crystal, space group, theory, remark, result
RaSrSe2, R-3m, SOGGA, -, "conventional cell volume (hexagonal axes, Z = 3) 403.6 Å³"
Ti8Si5Ge3, C2/m, GGA-PBE, -, volume of the unit cell 488.7 Å³; number of atoms in the cell 32
SnZnTi, "Amm2, #38", r²SCAN, -, unit cell volume 212.3 Å³; number of atoms in the cell 12
Al3Co2W, "P4/mmm, #123", r²SCAN, -, unit-cell volume 75.36 Å³; number of atoms in the cell 6
InAlO3, "P63/mmc, #194", GGA-PBEsol, -, cell volume V (Z = 2) 109.3 Å³; volume per atom 10.93 Å³
SiS2F5, "C2/m, #12", rVV10, -, cell volume V (16 atoms) 234.6 Å³
Fr2Cr3Se6, C2/m, r2SCAN+rVV10, -, volume of the conventional unit cell 605.9 Å³; number of formula units Z 2; volume per atom 27.54 Å³
CuTi, "Amm2, #38", r²SCAN, -, conventional cell volume (12 atoms) 171.8 Å³
NbTaYLaO8, "P2, #3", GGA-PBEsol, -, conventional cell volume 153.6 Å³; number of atoms in the cell 12
orthorhombic samarium chromite, -, GGA-PBE, -, unit cell volume (20 atoms) 229.6 Å³
InAuS2, "P3m1, #156", PBE+D3(BJ), -, volume of the conventional unit cell (Z = 1) 98.56 Å³; volume per atom 24.64 Å³
CuAuCs2Te2, "C2/m, #12", PET-OMat-S+D3(BJ) (machine-learned potential), -, cell volume V 498.9 Å³; number of atoms in the cell 12; volume per atom 41.58 Å³
KLi4CuO2Se, P4/mmm, MACE-MPA-0 (machine-learned potential), -, unit cell volume 152.5 Å³; number of formula units Z 1; volume per atom 16.95 Å³
Hf3CN2, "P21/m, #11", PET-OMAD-S (machine-learned potential), -, unit cell volume 139.9 Å³; number of formula units Z 2
Au3Ni3Mn2, "Pmmm, #47", HISS, doubtful: it relaxed to a cell whose proportions differ from the given one's by over 8%, cell volume V 121.1 Å³; number of formula units Z 1
ordered RbZnP0.5As0.5, "P3m1, #156", PET-MAD-S 1.6 (machine-learned potential), -, unit-cell volume (6 atoms) 175.1 Å³